CsPrS2 (space group R-3m) by r2SCAN+rVV10 (remark: without LO-TO splitting) => maximum zone-center phonon frequency (no LO-TO splitting) 260 cm-1
KVN2 (space group Fd-3m, No. 227) by DFT-r2SCAN (remark: without LO-TO splitting) => maximum zone-center phonon frequency (no LO-TO splitting) 1093 cm-1
15R-SiC, +0.8% [11-20] uniaxial strain by DFT-PBEsol (remark: without LO-TO splitting) => maximum zone-center phonon frequency (no LO-TO splitting) 920 cm-1 [observed: unstrained SiC (15R, R3m): highest zone-centre phonon = 965 cm⁻¹ (Raman)]
Cu3AlS4 (space group I-42m) by MACE-MPA-0 (machine-learned potential) (remark: without LO-TO splitting) => maximum zone-center phonon frequency (no LO-TO splitting) 390 cm-1
SrZnO2 (space group R-3m, No. 166) by PET-OMat-S (machine-learned potential) (remark: without LO-TO splitting) => maximum zone-center phonon frequency (no LO-TO splitting) 455 cm-1
Ru7Si2O12 (space group C2/c), on the lattice of Fe7Si2O12 by DFT-r2SCAN (remark: doubtful: the cells may be in different spin or electronic states, so their differences needn't come from the stated change; without LO-TO splitting) => maximum zone-center phonon frequency (no LO-TO splitting) 903 cm-1
Ti2Sn3S10 (space group P-3m1) by HSE06+D3(BJ) (remark: without LO-TO splitting) => maximum zone-center phonon frequency (no LO-TO splitting) 398 cm-1
Hf2Ti2BiSb (space group I4mm, No. 107) by DFT-HSE06 (remark: without LO-TO splitting) => maximum zone-center phonon frequency (no LO-TO splitting) 301 cm-1
MgBi2O6 (space group C2/m) by MACE-MPA-0 (machine-learned potential) (remark: without LO-TO splitting) => maximum zone-center phonon frequency (no LO-TO splitting) 507 cm-1
Co2Al3 (space group I4/mmm, No. 139) by PET-OMat-S (machine-learned potential) (remark: without LO-TO splitting) => maximum zone-center phonon frequency (no LO-TO splitting) 395 cm-1
Cu3Si4 (space group I4/mmm, No. 139) by DFT-r2SCAN (remark: without LO-TO splitting) => maximum zone-center phonon frequency (no LO-TO splitting) 394 cm-1
TaVSn (space group Imma, No. 74), at the lattice parameters of TaVGa by MACE-MPA-0 (machine-learned potential) (remark: without LO-TO splitting) => maximum zone-center phonon frequency (no LO-TO splitting) 462 cm-1